compound & space group & theory & remark & result \\
\hline
ScHO & R$\bar{3}$m & r2SCAN & - & volume of the unit cell (hexagonal axes, 18 atoms) 181.6 Å³; volume per atom 10.09 Å³ \\
NiPt$_{3}$As$_{8}$ & R$\bar{3}$ & PBEsol & - & volume of the unit cell (hexagonal axes) 622.1 Å³; number of formula units Z 3 \\
PoSe$_{2}$ & C2/m & PET-MAD-S 1.6+D3(BJ) (machine-learned potential) & - & volume of the unit cell (6 atoms) 175.6 Å³ \\
Ba$_{2}$TiRuO$_{6}$ & C2/m & MACE-MPA-0 (machine-learned potential) & - & volume of the unit cell (Z = 2) 275.1 Å³ \\
vanadium dibromide & P$\bar{3}$m1 & LDA & not the ground state & volume of the unit cell 70.41 Å³; number of formula units Z 1 \\
Ba$_{2}$Zn$_{3}$Bi$_{4}$ & P4mm & r2SCAN+rVV10 & - & volume of the unit cell (9 atoms) 267.2 Å³ \\
BaLa$_{2}$GeSe$_{2}$ & P$\bar{3}$m1 & r2SCAN+rVV10 & - & volume of the unit cell 190.1 Å³; number of formula units Z 1; volume per atom 31.69 Å³ \\
LiBaBiI$_{6}$ & P312 & r2SCAN & - & volume of the unit cell (9 atoms) 399.2 Å³ \\
Cu$_{2}$CrGeSe$_{4}$ & I$\bar{4}$2m & PBEsol & - & volume of the unit cell 346.3 Å³; number of formula units Z 2 \\
Ta$_{3}$Co$_{4}$Ge$_{2}$Si$_{2}$ & Immm & HISS & - & volume of the unit cell 282.2 Å³; number of formula units Z 2 \\
Y$_{16}$Mo$_{15}$O$_{46}$(SO$_{2}$) & P1 & r2SCAN+U & - & volume of the unit cell 997.6 Å³; number of atoms in the cell 80 \\
LiCuH2 & I-42d & PET-OMat-S (machine-learned potential) & - & volume of the unit cell 136.4 Å³; number of atoms in the cell 16 \\
potassium metaantimonate & Fd$\bar{3}$m & r2SCAN & - & volume of the unit cell (80 atoms) 1154 Å³ \\
α-dysprosium sesquisulfide & - & rVV10 & - & volume of the unit cell (Z = 4) 439.6 Å³ \\
rock-salt TaC & Fm-3m & r2SCAN & - & volume of the unit cell (8 atoms) 88.86 Å³; volume per atom 11.11 Å³ \\
Ca2TeS & R3m & r2SCAN+rVV10 & - & volume of the unit cell (hexagonal axes) 438.4 Å³; number of formula units Z 3 \\
CsNaSe$_{2}$ & R$\bar{3}$m & r2SCAN & - & volume of the unit cell (hexagonal axes) 434.6 Å³; number of formula units Z 3 \\
Ni$_{3}$Fe & I4/mmm & PBEsol & - & volume of the unit cell 84.63 Å³; number of formula units Z 2; volume per atom 10.58 Å³ \\
CoGe$_{53}$ & F$\bar{4}$3m & r2SCAN & - & volume of the unit cell 4908 Å³; number of atoms in the cell 216 \\
Cd$_{3}$Be$_{3}$Se$_{2}$Te$_{4}$ & Cm & HSE06 & - & volume of the unit cell 631.9 Å³; number of atoms in the cell 24; volume per atom 26.33 Å³ \\
TiNi$_{8}$Ga$_{3}$ & Pmma & r2SCAN & - & volume of the unit cell 275.0 Å³; number of atoms in the cell 24 \\
silver mercuric iodide & P$\bar{4}$2m & PBEsol & - & volume of the unit cell 253.2 Å³; number of formula units Z 1; volume per atom 36.17 Å³ \\
Cs$_{2}$RbNpCl$_{6}$ & P2$_{1}$/c & r2SCAN+U & - & volume of the unit cell (20 atoms) 763.8 Å³ \\
BaTm2ZnO5 & Pnma & BLYP & - & volume of the unit cell 510.5 Å³; number of formula units Z 4 \\
filled skutterudite LaOs$_{4}$Sb$_{12}$ & - & r2SCAN+rVV10 & - & volume of the unit cell (34 atoms) 812.6 Å³; volume per atom 23.90 Å³ \\
FeMn$_{3}$B$_{2}$ & Fmm2 & HISS & - & volume of the unit cell (24 atoms) 198.9 Å³; volume per atom 8.286 Å³ \\
Mo3Si5Ge & C2 & PBEsol & - & volume of the unit cell 242.7 Å³; number of formula units Z 2; volume per atom 13.49 Å³ \\
Ag3In & P-6m2 & PBEsol & - & volume of the unit cell (4 atoms) 73.12 Å³ \\
CdMg$_{3}$STe$_{3}$ & Pmm2 & PET-MAD-S 1.6 (machine-learned potential) & - & volume of the unit cell 247.0 Å³; number of formula units Z 1; volume per atom 30.88 Å³ \\
FrTh$_{2}$As$_{3}$ & P$\bar{6}$m2 & r2SCAN+rVV10 & - & volume of the unit cell 200.3 Å³; number of atoms in the cell 6 \\
RuCoAl$_{2}$ & Fm$\bar{3}$m & PET-OMat-S (machine-learned potential) & - & volume of the unit cell (Z = 4) 202.3 Å³ \\
ScMg$_{14}$Ag & P4/mmm & r2SCAN & - & volume of the unit cell 350.9 Å³; number of formula units Z 1; volume per atom 21.93 Å³ \\